Computed values

Crystal & Symmetry & Theory & Result \\
\hline
CaLaMgTaO₆(010) surface & P2₁, #4 & r²SCAN & E_surf 1.4 J m-2 \\
Pd₇SnAs₂ & I4/mmm, #139 & r²SCAN & interband part of Im ε(ω) at a photon energy of 0.5 eV 42; interband part of Im ε(ω) at a photon energy of 0.75 eV 39; interband part of Im ε(ω) at a photon energy of 1 eV 61; interband part of Im ε(ω) at a photon energy of 1.25 eV 28; interband part of Im ε(ω) at a photon energy of 1.5 eV 28; interband part of Im ε(ω) at a photon energy of 2 eV 16 \\